Calculated properties

MoGe2 (Pnma) was studied in r2SCAN meta-GGA, where its hyperbolic bandwidth equals 0.00 eV, its metric chroma (C*) equals 2, its lightness index L* equals 75, its a* (+ red, − green) equals -1, its b* (yellowness/blueness) equals -2 and its solar absorptivity of a planar surface equals 54 %.
Lu2Sc4SiS5 (Cm) was studied in r2SCAN meta-GGA, where its hyperbolic bandwidth equals 0.00 eV, its metric chroma (C*) equals 10, its lightness index L* equals 56, its a* (+ red, − green) equals -6, its b* (yellowness/blueness) equals -9 and its lowest principal plasma energy equals 4.18 eV.
palladium gold telluride (Pd8AuTe2) (C2/m) was studied in r2SCAN meta-GGA, where its hyperbolic bandwidth equals 0.00 eV, its metric chroma (C*) equals 1.8, its lightness index L* equals 81, its a* (+ red, − green) equals 1, its b* (yellowness/blueness) equals 1 and its lowest principal plasma energy equals 3.36 eV.
Within r2SCAN meta-GGA, Sc11Ru4 intermetallic (Fm-3m) is found to have a hyperbolic bandwidth of 0.00 eV, a metric chroma (C*) of 1, a lightness index L* of 76.7, an a* (+ red, − green) of -1, a b* (yellowness/blueness) of -1 and a lowest principal plasma energy of 1.64 eV.
BaY3Te4 (R-3m) was studied in r2SCAN meta-GGA, where its hyperbolic bandwidth equals 0.00 eV, its metric chroma (C*) equals 22, its lightness index L* equals 42, its a* (+ red, − green) equals 20, its b* (yellowness/blueness) equals -9 and its lowest principal plasma energy equals 3.24 eV.
Within r2SCAN meta-GGA, Ti2SiC (P63/mmc) is found to have a hyperbolic bandwidth of 0.00 eV, a metric chroma (C*) of 0.0, a lightness index L* of 74, an a* (+ red, − green) of 0.00, a b* (yellowness/blueness) of 0.0 and a lowest principal plasma energy of 4.34 eV.
Within r2SCAN+rVV10, potassium indium bismuth antimonide (K2In2BiSb) (Cm) is found to have a hyperbolic bandwidth of 0.00 eV, a metric chroma (C*) of 2, a lightness index L* of 71, an a* (+ red, − green) of -1, a b* (yellowness/blueness) of -2 and a solar absorptivity of a planar surface of 59 %.